Computed values

beta-silicon nitride, B–O complex (B_Si–O_i) by DFT-HSE06 (remark: B_Si–O_i(+1) can rearrange into a lower defect; B_Si–O_i(0) can rearrange into a lower defect; B_Si–O_i can rearrange into a lower defect) → transition level above valence band (+1/0) 0.38 eV, transition level below conduction band (+1/0) 5.40 eV
hexagonal SrCuSb (space group P6_3/mmc), Sb self-interstitial (Sb_i) by DFT-HSE06 (remark: further charges may be stable) → transition level above valence band (0/-1) 0.00 eV, transition level below conduction band (0/-1) 0.40 eV
LiNbO3-type magnesium titanate, Gd incorporated on the Mg sublattice (Gd_Mg) by r2SCAN with HSE06 band edges (remark: further charges may be stable; 4f levels left out) → transition level above valence band (+1/0) 4.44 eV, transition level below conduction band (+1/0) 0.67 eV
hexagonal La3CuSiSe7 (space group P6_3), La vacancy (V_La) by DFT-HSE06 (remark: further charges may be stable) → transition level above valence band (+1/-2) 0.60 eV, transition level below conduction band (+1/-2) 1.68 eV, transition level above valence band (-2/-3) 0.99 eV, transition level below conduction band (-2/-3) 1.28 eV
double perovskite Ba2CaTeO6, F incorporated on the O sublattice (F_O) by DFT-HSE06 → transition level above valence band (+1/-1) 3.63 eV, transition level below conduction band (+1/-1) 1.59 eV
orthorhombic Ba3Al2F12 (space group Pnnm), Al self-interstitial (Al_i) by r2SCAN with HSE06 band edges → transition level above valence band (+3/+2) 5.12 eV, transition level below conduction band (+3/+2) 4.09 eV, transition level above valence band (+2/+1) 5.89 eV, transition level below conduction band (+2/+1) 3.32 eV, transition level above valence band (+1/0) 7.63 eV, transition level below conduction band (+1/0) 1.58 eV
orthorhombic Ru2Ge3, B incorporated on the Ge sublattice (B_Ge), Wyckoff position 8d at (0.17, 0.07, 0.59) by DFT-HSE06 → transition level above valence band (0/-1) 0.00 eV, transition level below conduction band (0/-1) 0.87 eV
diamond (carbon), Sn–C complex (Sn_C–C_i) by DFT-HSE06 (remark: Sn_C–C_i(0) may not be converged; Sn_C–C_i(-1) may not be converged) → transition level above valence band (0/-1) 3.09 eV, transition level below conduction band (0/-1) 2.21 eV